γ-ZrH (P42/mmc, no. 131), [001]–[100] shear strain: +0.75%; PBEsol; mean NN distance 2.024 angstrom; minimum first-shell coordination distance d_min of Zr 2.024 angstrom; longest Zr bond length in the first coordination shell 2.027 angstrom
Mn3Ni2Be4Tl (I4/mmm, no. 139); r²SCAN+rVV10; density 7.01 g/cm3; formation energy ΔE_cp relative to the most competing phases 131 meV atom⁻¹; atomisation energy per atom 3.94 eV atom⁻¹; DOS at the Fermi level 0.49 per eV per atom
Li4Ni4FeO9 (C2/m, no. 12); r²SCAN+U; calculated E_gap 0.00 eV
LaBiAl2O6 (R32, no. 155); LDA (remark: doubtful); harmonic mean of the directional hole effective masses 1.740 mₑ